DFT results

Compound & Symmetry & System & Method & Result \\
\hline
MgSi(BO3)2 & R-3 & at 600 K & r²SCAN & phononic part of the thermal conductivity 12 W/m·K; κ_lat without phonon-isotope scattering 12 W/m·K; lattice thermal conductivity including grain-boundary scattering (100 nm grains) 9.5 W/m·K; lattice thermal diffusivity 2.8 mm²/s; CV 4.13 MJ/(m³ K); heat-capacity-weighted relative anharmonic linewidth (% of phonon frequency) 1.7 \\
FMnO4P & P-1 & 300 K & r2SCAN+U & lattice contribution to the thermal conductivity parallel to a 12 W/m·K; phonon thermal conductivity along b 13 W/m·K; κL along c 14 W/m·K \\